Compound	Symmetry	System	Method	Remark	Result	experimental value
R-3m Bi(0001) on P63/mmc ZrNi3(0001)	-	-	r²SCAN+rVV10	-	work of separation W_sep 1.77 J/m²; closest atomic contact across the interface 2.56 angstrom; CPD -0.58 eV	-
USbS4	P2/m	-	r²SCAN+rVV10 shifted to the HSE06 gap	-	calculated absorption threshold measured from the band-gap energy 0.20 eV; energy at which direct absorption first reaches 10 per micrometre 2.47 eV; direct absorption coefficient at 589 nm 3.2 per μm; ideal PCE at 0.5 μm absorber thickness (direct transitions only) 23.7 %	-
CaSiTeO6	P312	temperature: 300	Boltzmann equation in r²SCAN	-	Tr(κ_L)/3 (r2SCAN, T = 300 K) 13.88 W/(m K); worst-direction phonon thermal conductivity k_ph at 300 K (Boltzmann transport, r2SCAN) 6.18 W/(m K); κ_L anisotropy (max/min) at 300 K from the r²SCAN phonon BTE 2.87; mean phonon Γ/ω at 300 K (r2SCAN BTE) 0.90 %; fractional contribution of intermode tunnelling to κ_ph at T = 300 K from the phonon Boltzmann equation in r2SCAN 1.00 %	-
InSc2YO	P4/mmm	(1 0 0)-oriented surface, top layer YScO, then ScIn	r²SCAN	-	WF 3.09 eV	-
Ga3Zn2Sc3	Cmcm	-	r²SCAN	-	volume scaling exponent of the magnetic moment 0.44; bulk modulus 89.6 GPa	-
Fe2YBa3O9	P3m1	-	HSE	-	ε_inf 5.63; index of refraction 2.37; double refraction 0.173; below-gap reflectance 0.166; optical polarizability 30.5 Å³ per formula unit	-
Fe2Nb4N	Fd-3m	neutral Fe monovacancy (V(Fe)), Fe-rich	r²SCAN	-	E_form 1.47 eV	-
Al2HgTe4	I-4	-	r²SCAN+rVV10	-	mean on-site force constant Φ_ii of Hg 64 N/m; mean on-site force constant Φ_ii of Al 134 N/m; mean on-site force constant Φ_ii of Te 109 N/m	-
β-gallium(III) oxide	-	In–N defect pair (In(Ga)–N(O))	r²SCAN	-	lowest energy found relative to the nearest-neighbour configuration for defects 3.64 Å apart in charge state -1 -0.02 eV	-
rock salt lanthanum antimonide	Fm-3m	-	r²SCAN	-	a-axis length 6.563 angstrom	a = 6.48 Å (NaCl type (B1))
InCuLa2	P4/mmm	-	r²SCAN	-	nearest-neighbour La–Cu distance 3.17 angstrom; nearest-neighbour La–In distance 3.43 angstrom	-
CuSe3I	R-3m	-	HSE	-	calculated energy band gap 2.01 eV	band gap = 1.95 eV
GaRh2Sr2	Immm	-	r²SCAN	-	400–700 nm absorption cross section per volume of a sphere in water in the small-particle limit 20 μm²/μm³; 700–1350 nm absorption cross section per volume of a sphere in water in the small-particle limit 7.5 μm²/μm³	-
SnAg2TeS2	Imm2	Sr on the Ag site (Sr(Ag)), in the growth that favours it most	r²SCAN+rVV10 with HSE06 band edges	-	formation energy (charge +1, Fermi level at VBM) 0.29 eV; formation energy (charge 0, Fermi level at VBM) 1.21 eV	-
NiWB2	Amm2	-	r²SCAN with the coupling to phonons	-	Sommerfeld constant γ from r2SCAN 6.78 mJ/(mol K²)	-
Sr2PO4I	P21/c	-	r²SCAN	-	static k value 8.0	-
BeLuRbF6	P21/m	-	r²SCAN	-	conduction-band effective mass 0.57 m0	-
PtLa2O4	I4/mmm	-	HSE	-	calculated energy band gap 0.76 eV	-
CaBi2Se4	R-3m	-	r²SCAN + spin-orbit coupling	The undoped crystal's own electrons and holes change the coefficient by 10 μV/K or more up to 10¹⁸ per cm³ at 600 K and up to 10¹⁹ at 900 K, and the second set's often at heavier doping and lower temperature too. Those values, of which some even have their sign reversed, hang on the gap, and on giving electrons and holes the same relaxation time. r2SCAN usually makes a gap too narrow. HSE06 gives these bands a gap of 0.58 eV	intrinsic Seebeck coefficient along the a axis at 300 K -297 uV/K; intrinsic Seebeck coefficient along the a axis at 600 K -183 uV/K; intrinsic Seebeck coefficient along the a axis at 900 K -138 uV/K; intrinsic c-axis thermopower at 300 K -147 uV/K; intrinsic c-axis thermopower at 600 K -143 uV/K	-
AlFeB2O6	R-3	-	r²SCAN-L	not the ground state	magnetic moment per atom 0.50 μB per atom	-
La4N3S	R-3m	-	r²SCAN	-	bulk modulus 113 GPa	-
LaMoP2O8	P-3m1	-	r²SCAN+U	-	nearest-neighbour P–O distance 1.52 angstrom; nearest-neighbour Mo–O distance 2.10 angstrom; nearest-neighbour La–O distance 2.57 angstrom	-
TaRhCrO6	P42nm	-	r²SCAN+U	-	absolute local spin moment on Cr including SOC 2.25 μB; absolute local spin moment on Rh including SOC 0.34 μB; total spin mag. moment incl. SO coupling 2.00 μB per formula unit	-
Zn5AuBa6	Cmmm	-	r²SCAN	-	elastic constant C44 15.8 GPa; elastic constant C55 16.7 GPa; elastic constant C66 13.5 GPa	-